Computed values

r²SCAN gives tetragonal Li₂CuScO₄ (I-4m2, No. 119) a mean combined spin moment of each Cu atom and the polarization it induces of 1.05 μ_B.
r²SCAN gives Cr2NiIr2 (C2/m) a mean combined spin moment of each Cr atom and the polarization it induces of 1.91 μ_B.
r²SCAN gives monoclinic Cs₄Fe₂O₅ (C2/c, No. 15) a mean combined spin moment of each Fe atom and the polarization it induces of 4.74 μ_B.
r²SCAN gives tetragonal BaYCu₂O₅ (P4/mmm, No. 123) a mean combined spin moment of each Cu atom and the polarization it induces of 1.06 μ_B.
r²SCAN gives monoclinic KCoRhSe₃ (P2₁/m, No. 11) (remark: With all its spins parallel, the crystal lies 68 meV per spin above this order in r2SCAN, which is far more than in the model. So its spins don't follow the model, and none of these values can be relied on) a mean combined spin moment of each Co atom and the polarization it induces of 2.7 μ_B.
r²SCAN predicts that tetragonal ZrTi₂In₄ (I4/mmm, No. 139) has a mean combined spin moment of each Ti atom and the polarization it induces of 0.70 μ_B.
r²SCAN gives monoclinic BiPd₂F₈ (C2/m, No. 12) a mean combined spin moment of each Pd atom and the polarization it induces of 0.44 μ_B.
r²SCAN gives Sr2Ag2IrO6 (C2/m) a mean combined spin moment of each Ir atom and the polarization it induces of 3 μ_B.
r2SCAN+U predicts that orthorhombic CsFeMoF₆ (Imma, No. 74) has a mean combined spin moment of each Fe atom and the polarization it induces of 4 μ_B and a mean combined spin moment of each Mo atom and the polarization it induces of 3 μ_B.
r²SCAN gives CoNi3Al4 (P4/mmm) a mean combined spin moment of each Co atom and the polarization it induces of 0.58 μ_B.
r²SCAN gives rhombohedral CdRhF₆ (R-3, No. 148) a mean combined spin moment of each Rh atom and the polarization it induces of 1 μ_B.
r2SCAN+U+rVV10 predicts that CsKCoI4 (P21/m) has a mean combined spin moment of each Co atom and the polarization it induces of 3 μ_B.